GeSi<sub>3</sub> (space group P-4m2, tetragonal), free carriers (electrons) | HSE06 with spin–orbit coupling | highest power factor over relaxation time (with a coefficient of at least 100 microvolt per K, 300 K): 6.3 ×10¹⁰ W/(m K² s) | highest power factor over relaxation time (with a coefficient of at least 100 microvolt per K, 600 K): 28 ×10¹⁰ W/(m K² s)
BaSi<sub>7</sub>P<sub>10</sub> (space group P1, triclinic), free carriers (electrons) | r2SCAN with spin–orbit coupling (remark: The undoped crystal's own electrons and holes change the coefficient by 10 μV/K or more up to 10¹⁸ per cm³ at 900 K, and the second set's often at heavier doping and lower temperature too. Those values hang on the gap, and on giving electrons and holes the same relaxation time. r2SCAN usually makes a gap too narrow. HSE06 gives these bands a gap of 1.38 eV) | highest power factor over relaxation time (with a coefficient of at least 100 microvolt per K, 300 K): 9.0 ×10¹⁰ W/(m K² s)
kesterite-type ZnCu<sub>2</sub>GeTe<sub>4</sub>, free carriers (electrons) | r2SCAN with spin–orbit coupling (remark: The undoped crystal's own electrons and holes change the coefficient by 10 μV/K or more up to 10¹⁹ per cm³ at 300 K, up to 10²⁰ at 600 K and up to 10²⁰ at 900 K, and the second set's often at heavier doping and lower temperature too. Those values hang on the overlap, and on giving electrons and holes the same relaxation time. r2SCAN can close a real gap. HSE06 gives these bands a gap of 0.37 eV) | highest power factor over relaxation time (300 K): 5.0 ×10¹⁰ W/(m K² s) | highest power factor over relaxation time (600 K): 15 ×10¹⁰ W/(m K² s) | highest power factor over relaxation time (900 K): 24 ×10¹⁰ W/(m K² s)
InGa3As4 (space group P-43m), holes | HSE06 with spin–orbit coupling | highest power factor over relaxation time (with a coefficient of at least 100 microvolt per K, 300 K): 5.8 ×10¹⁰ W/(m K² s) | highest power factor over relaxation time (with a coefficient of at least 100 microvolt per K, 600 K): 24 ×10¹⁰ W/(m K² s)
chalcopyrite AgInSe2 (space group I-42d), electrons | r2SCAN with spin–orbit coupling (remark: The undoped crystal's own electrons and holes change the coefficient by 10 μV/K or more up to 10¹⁸ per cm³ at 600 K and up to 10¹⁸ at 900 K, and the second set's often at heavier doping and lower temperature too. Those values hang on the gap, and on giving electrons and holes the same relaxation time. r2SCAN usually makes a gap too narrow. HSE06 gives these bands a gap of 0.90 eV) | highest power factor over relaxation time (300 K): 0.95 ×10¹⁰ W/(m K² s) | highest power factor over relaxation time (600 K): 2.7 ×10¹⁰ W/(m K² s) | highest power factor over relaxation time (900 K): 5.0 ×10¹⁰ W/(m K² s)
MgB2O4 (space group C2/c), electrons | HSE06 with spin–orbit coupling | highest power factor over relaxation time (300 K): 3.3 ×10¹⁰ W/(m K² s) | highest power factor over relaxation time (600 K): 9.2 ×10¹⁰ W/(m K² s) | highest power factor over relaxation time (900 K): 17 ×10¹⁰ W/(m K² s)
Cu2CdGeTeSe3 (space group Cm), electrons | HSE06 with spin–orbit coupling | highest power factor over relaxation time (300 K): 2.5 ×10¹⁰ W/(m K² s) | highest power factor over relaxation time (600 K): 9.0 ×10¹⁰ W/(m K² s) | highest power factor over relaxation time (900 K): 18 ×10¹⁰ W/(m K² s)
CdCN<sub>2</sub> (space group R-3m, rhombohedral), holes in the valence band | HSE06 with spin–orbit coupling | highest power factor over relaxation time (300 K): 57 ×10¹⁰ W/(m K² s) | highest power factor over relaxation time (600 K): 110 ×10¹⁰ W/(m K² s) | highest power factor over relaxation time (900 K): 150 ×10¹⁰ W/(m K² s)
YMgTl intermetallic (space group P-62m, hexagonal), holes in the valence band | HSE06 with spin–orbit coupling | highest power factor over relaxation time (300 K): 3.8 ×10¹⁰ W/(m K² s) | highest power factor over relaxation time (600 K): 9.2 ×10¹⁰ W/(m K² s) | highest power factor over relaxation time (900 K): 15 ×10¹⁰ W/(m K² s)
SrSiF<sub>6</sub> (space group R-3m, rhombohedral), free carriers (electrons) | r2SCAN with spin–orbit coupling | highest power factor over relaxation time (300 K): 3.0 ×10¹⁰ W/(m K² s) | highest power factor over relaxation time (600 K): 8.3 ×10¹⁰ W/(m K² s) | highest power factor over relaxation time (900 K): 15 ×10¹⁰ W/(m K² s)
PbS<sub>2</sub> (lead sulfide) (space group Pa-3, cubic), free carriers (electrons) | r2SCAN with spin–orbit coupling (remark: The undoped crystal's own electrons and holes change the coefficient by 10 μV/K or more up to 10¹⁸ per cm³ at 600 K and up to 10¹⁹ at 900 K, and the second set's often at heavier doping and lower temperature too. Those values, of which some even have their sign reversed, hang on the gap, and on giving electrons and holes the same relaxation time. r2SCAN usually makes a gap too narrow. HSE06 gives these bands a gap of 1.00 eV) | highest power factor over relaxation time (300 K): 25 ×10¹⁰ W/(m K² s) | highest power factor over relaxation time (600 K): 41 ×10¹⁰ W/(m K² s) | highest power factor over relaxation time (900 K): 46 ×10¹⁰ W/(m K² s)
IrSe<sub>2</sub> (iridium selenide) (space group Pnma, orthorhombic), free carriers (electrons) | r2SCAN with spin–orbit coupling (remark: The undoped crystal's own electrons and holes change the coefficient by 10 μV/K or more up to 10²¹ per cm³ at 300 K, up to 10²¹ at 600 K and up to 10²¹ at 900 K, and the second set's often at heavier doping and lower temperature too. Those values, of which some even have their sign reversed, hang on the overlap, and on giving electrons and holes the same relaxation time. r2SCAN can close a real gap. HSE06 gives these bands no gap) | highest power factor over relaxation time (300 K): 2.1 ×10¹⁰ W/(m K² s) | highest power factor over relaxation time (600 K): 1.2 ×10¹⁰ W/(m K² s) | highest power factor over relaxation time (900 K): 0.50 ×10¹⁰ W/(m K² s)
RbScO2 (space group R-3m), holes | HSE06 with spin–orbit coupling | highest power factor over relaxation time (300 K): 43 ×10¹⁰ W/(m K² s) | highest power factor over relaxation time (600 K): 65 ×10¹⁰ W/(m K² s) | highest power factor over relaxation time (900 K): 76 ×10¹⁰ W/(m K² s)
Ga<sub>2</sub>Zn<sub>3</sub>CdAg<sub>2</sub>S<sub>8</sub> (space group P1, triclinic), holes in the valence band | HSE06 with spin–orbit coupling | highest power factor over relaxation time (300 K): 9.1 ×10¹⁰ W/(m K² s) | highest power factor over relaxation time (600 K): 23 ×10¹⁰ W/(m K² s) | highest power factor over relaxation time (900 K): 32 ×10¹⁰ W/(m K² s)
CaAu<sub>2</sub>F<sub>12</sub> (calcium gold fluoride) (space group P-4m2, tetragonal), holes in the valence band | HSE06 with spin–orbit coupling (remark: The holes are so heavy that they may hop rather than move in bands, which the calculation assumes) | highest power factor over relaxation time (300 K): 9.5 ×10¹⁰ W/(m K² s) | highest power factor over relaxation time (600 K): 14 ×10¹⁰ W/(m K² s) | highest power factor over relaxation time (900 K): 13 ×10¹⁰ W/(m K² s)
villiaumite (NaF), free carriers (electrons) | r2SCAN with spin–orbit coupling | highest power factor over relaxation time (300 K): 3.2 ×10¹⁰ W/(m K² s) | highest power factor over relaxation time (600 K): 8.9 ×10¹⁰ W/(m K² s) | highest power factor over relaxation time (900 K): 16 ×10¹⁰ W/(m K² s)
AgMgVO<sub>4</sub> (silver magnesium vanadium oxide) (space group Pnma, orthorhombic), free carriers (electrons) | HSE06 with spin–orbit coupling | highest power factor over relaxation time (600 K): 12 ×10¹⁰ W/(m K² s) | highest power factor over relaxation time (900 K): 15 ×10¹⁰ W/(m K² s)
BiSbO<sub>3</sub> (space group Pnnm, orthorhombic), holes in the valence band | r2SCAN with spin–orbit coupling | highest power factor over relaxation time (300 K): 25 ×10¹⁰ W/(m K² s) | highest power factor over relaxation time (600 K): 48 ×10¹⁰ W/(m K² s) | highest power factor over relaxation time (900 K): 55 ×10¹⁰ W/(m K² s)
AgAlGeSe4 (space group I-4), electrons | HSE06 with spin–orbit coupling | highest power factor over relaxation time (300 K): 6.7 ×10¹⁰ W/(m K² s) | highest power factor over relaxation time (600 K): 20 ×10¹⁰ W/(m K² s) | highest power factor over relaxation time (900 K): 33 ×10¹⁰ W/(m K² s)
AlV3O9 (space group C2/c), electrons | r2SCAN with spin–orbit coupling (remark: The electrons are so heavy that they may hop rather than move in bands, which the calculation assumes) | highest power factor over relaxation time (300 K): 5.8 ×10¹⁰ W/(m K² s) | highest power factor over relaxation time (600 K): 7.4 ×10¹⁰ W/(m K² s) | highest power factor over relaxation time (900 K): 7.6 ×10¹⁰ W/(m K² s)
CaNb2O3(PO4)2 (space group C2/c), holes | r2SCAN with spin–orbit coupling (remark: The holes are so heavy that they may hop rather than move in bands, which the calculation assumes) | highest power factor over relaxation time (300 K): 4.6 ×10¹⁰ W/(m K² s)
NiHg<sub>4</sub> intermetallic (space group Im-3m, cubic), holes in the valence band | r2SCAN with spin–orbit coupling (remark: The undoped crystal's own electrons and holes change the coefficient by 10 μV/K or more up to 10²¹ per cm³ at 300 K, up to 10²¹ at 600 K and up to 10²¹ at 900 K, and the second set's often at heavier doping and lower temperature too. Those values hang on the overlap, and on giving electrons and holes the same relaxation time) | highest power factor over relaxation time (300 K): 0.081 ×10¹⁰ W/(m K² s) | highest power factor over relaxation time (600 K): 0.42 ×10¹⁰ W/(m K² s) | highest power factor over relaxation time (900 K): 0.64 ×10¹⁰ W/(m K² s)
PtAgAsS<sub>2</sub> (space group Cmc2<sub>1</sub>, orthorhombic), holes in the valence band | HSE06 with spin–orbit coupling | highest power factor over relaxation time (300 K): 3.7 ×10¹⁰ W/(m K² s) | highest power factor over relaxation time (600 K): 11 ×10¹⁰ W/(m K² s) | highest power factor over relaxation time (900 K): 21 ×10¹⁰ W/(m K² s)
CsCOF<sub>3</sub> (space group P2<sub>1</sub>/c, monoclinic), free carriers (electrons) | r2SCAN with spin–orbit coupling | highest power factor over relaxation time (300 K): 3.1 ×10¹⁰ W/(m K² s) | highest power factor over relaxation time (600 K): 8.5 ×10¹⁰ W/(m K² s) | highest power factor over relaxation time (900 K): 16 ×10¹⁰ W/(m K² s)
Ca2Zr3O8 (space group C2/m), holes | r2SCAN with spin–orbit coupling | highest power factor over relaxation time (300 K): 24 ×10¹⁰ W/(m K² s) | highest power factor over relaxation time (600 K): 32 ×10¹⁰ W/(m K² s) | highest power factor over relaxation time (900 K): 33 ×10¹⁰ W/(m K² s)
Ca<sub>4</sub>PdO<sub>6</sub> (calcium palladium oxide) (space group R-3c, rhombohedral), holes in the valence band | r2SCAN with spin–orbit coupling | highest power factor over relaxation time (300 K): 18 ×10¹⁰ W/(m K² s) | highest power factor over relaxation time (600 K): 21 ×10¹⁰ W/(m K² s) | highest power factor over relaxation time (900 K): 21 ×10¹⁰ W/(m K² s)
3R-MoSe<sub>2</sub>, holes in the valence band | HSE06 with spin–orbit coupling | highest power factor over relaxation time (with a coefficient of at least 100 microvolt per K, 300 K): 4.0 ×10¹⁰ W/(m K² s) | highest power factor over relaxation time (with a coefficient of at least 100 microvolt per K, 600 K): 20 ×10¹⁰ W/(m K² s)
SmO<sub>2</sub>H<sub>2</sub>Cl (space group Pnma, orthorhombic), free carriers (electrons) | HSE06 | highest power factor over relaxation time (300 K): 3.9 ×10¹⁰ W/(m K² s) | highest power factor over relaxation time (600 K): 10 ×10¹⁰ W/(m K² s) | highest power factor over relaxation time (900 K): 17 ×10¹⁰ W/(m K² s)
jadeite (AlNaSi<sub>2</sub>O<sub>6</sub>) (space group C2/c, monoclinic), free carriers (electrons) | HSE06 with spin–orbit coupling | highest power factor over relaxation time (300 K): 2.7 ×10¹⁰ W/(m K² s) | highest power factor over relaxation time (600 K): 7.7 ×10¹⁰ W/(m K² s) | highest power factor over relaxation time (900 K): 14 ×10¹⁰ W/(m K² s)
1T-HfTe2 (space group P-3m1), holes | r2SCAN with spin–orbit coupling (remark: The undoped crystal's own electrons and holes change the coefficient by 10 μV/K or more up to 10²⁰ per cm³ at 300 K, up to 10²⁰ at 600 K and up to 10²¹ at 900 K, and the second set's often at heavier doping and lower temperature too. Those values, of which some even have their sign reversed, hang on the overlap, and on giving electrons and holes the same relaxation time. r2SCAN can close a real gap. HSE06 gives these bands no gap) | highest power factor over relaxation time (300 K): 1.4 ×10¹⁰ W/(m K² s) | highest power factor over relaxation time (600 K): 4.4 ×10¹⁰ W/(m K² s) | highest power factor over relaxation time (900 K): 5.8 ×10¹⁰ W/(m K² s)
In<sub>2</sub>CdGeN<sub>4</sub> (space group I-42m, tetragonal), holes in the valence band | r2SCAN with spin–orbit coupling (remark: The undoped crystal's own electrons and holes change the coefficient by 10 μV/K or more up to 10¹⁹ per cm³ at 600 K and up to 10²⁰ at 900 K, and the second set's often at heavier doping and lower temperature too. Those values, of which some even have their sign reversed, hang on the gap, and on giving electrons and holes the same relaxation time. r2SCAN usually makes a gap too narrow. HSE06 gives these bands a gap of 1.16 eV) | highest power factor over relaxation time (300 K): 42 ×10¹⁰ W/(m K² s) | highest power factor over relaxation time (600 K): 68 ×10¹⁰ W/(m K² s) | highest power factor over relaxation time (900 K): 76 ×10¹⁰ W/(m K² s)
Sn2S3 (space group P21/m), electrons | HSE06 with spin–orbit coupling | highest power factor over relaxation time (with a coefficient of at least 100 microvolt per K, 300 K): 11 ×10¹⁰ W/(m K² s)